First-principles data

Q: What does r2SCAN+SOC give for electrons in the conduction band of La₂HfO₅ (Pnma)?
A: The highest power factor over relaxation time (300 K) is 7.0 ×10¹⁰ W/(m K² s), the highest power factor over relaxation time (600 K) is 12 ×10¹⁰ W/(m K² s) and the highest power factor over relaxation time (900 K) is 16 ×10¹⁰ W/(m K² s).

Task: estimate the r2SCAN+SOC result for holes in 4H-SiC (P63mc).
Answer: highest power factor over relaxation time (300 K) 14 ×10¹⁰ W/(m K² s), highest power factor over relaxation time (600 K) 38 ×10¹⁰ W/(m K² s) and highest power factor over relaxation time (900 K) 64 ×10¹⁰ W/(m K² s)